First-principles data

Within GGA-PBEsol, Ir4Ni2AlIn5 intermetallic (I4/mmm, no. 139) is found to have a cell volume of 372.5 Å³ and a number of atoms in the cell of 24.
Within GGA-PBE, Ni8Mg3MnSn4 intermetallic (Pm-3m, no. 221) is found to have a cell volume V (Z = 1) of 232.6 Å³.
cobalt tungsten phosphide (CoWP) (Pnma, no. 62) was studied in PET-OMat-S (machine-learned potential), where its volume of the unit cell (12 atoms) equals 146.7 Å³.
calcium tungsten oxide (CaWO4) (Pbcn, no. 60) was studied in r²SCAN, where its cell volume equals 325.4 Å³ and its number of atoms in the cell equals 24.
Zr9Ni11 (I4/m) was studied in r²SCAN, where its cell volume equals 634.8 Å³ and its number of atoms in the cell equals 40.
Within r2SCAN+D3(BJ)-ATM, sodium bismuth titanium oxide (NaBiTi2O6) (Imm2, no. 44) is found to have a unit-cell volume (20 atoms) of 228.7 Å³ and a volume per atom of 11.43 Å³.
Within GGA-PBEsol, MgCuSTe (P4/mmm, no. 123) is found to have a unit cell volume of 77.52 Å³ and a number of formula units Z of 1.
MnP-type NiGe was studied in GGA-PBEsol, where its unit cell volume equals 105.0 Å³ and its number of formula units Z equals 4.
Within SevenNet-0 (machine-learned potential), CoNi2 intermetallic (P-3m1, no. 164) is found to have a cell volume V of 32.60 Å³ and a number of formula units Z of 1.
CsRbAg2SSe (Amm2) was studied in HSE, where its unit cell volume equals 458.5 Å³ and its number of formula units Z equals 2.
Within r²SCAN, Sr2Au2Pb (Cmmm) is found to have a conventional cell volume (10 atoms) of 286.2 Å³.
Within r²SCAN, Ir2Ga intermetallic (Cmc21, no. 36) is found to have a unit cell volume of 169.7 Å³ and a number of formula units Z of 4.
Within GGA-PBEsol, scandium nickel palladium antimonide (Sc4Ni3PdSb4) (P-43m, no. 215) is found to have a unit cell volume of 227.6 Å³, a number of atoms in the cell of 12 and a volume per atom of 18.97 Å³.
Within GGA-PBEsol, cadmium mercury zinc sulfide (CdHgZn2S4) (R3m, no. 160) is found to have a unit cell volume (hexagonal axes, 24 atoms) of 528.2 Å³ and a volume per atom of 22.01 Å³.
Within GGA-PBEsol, CuIn3N2S2 (P-4m2, no. 115) is found to have a cell volume (8 atoms) of 143.5 Å³ and a volume per atom of 17.94 Å³.
Pt5Mn intermetallic (P4/mmm, no. 123) was studied in r²SCAN (remark: not the ground state), where its conventional cell volume equals 90.84 Å³ and its number of formula units Z equals 1.
Within optPBE-vdW, ReRuFeAl intermetallic (F-43m, no. 216) is found to have a unit cell volume of 217.3 Å³ and a number of formula units Z of 4.
SrNi4In2 intermetallic (I4/mcm, no. 140) was studied in MACE-MPA-0 (machine-learned potential), where its unit cell volume (28 atoms) equals 499.6 Å³.
AlIn3Ga2As6 (P1) was studied in GGA-PBEsol, where its cell volume V (12 atoms) equals 303.5 Å³.
zirconium telluride (ZrTe3) (P21/m, no. 11) was studied in r2SCAN+rVV10, where its unit cell volume (8 atoms) equals 236.2 Å³.
Within r2SCAN+rVV10, CaTlSeBr (R3m, no. 160) is found to have a cell volume (hexagonal axes, Z = 3) of 372.0 Å³ and a volume per atom of 31.00 Å³.
Within SevenNet-l3i5 (machine-learned potential), lead calcium tin oxide (PbCaSn2O6) (P4/mmm, no. 123) is found to have a unit cell volume (10 atoms) of 137.5 Å³ and a volume per atom of 13.75 Å³.
Within r2SCAN+D4, HfSiTe (P4/nmm, no. 129) is found to have a cell volume V (6 atoms) of 134.7 Å³.
Sn3PbSe2Te2 (Fmm2, no. 42) was studied in PET-OMat-S (machine-learned potential), where its unit cell volume equals 1020 Å³ and its number of atoms in the cell equals 32.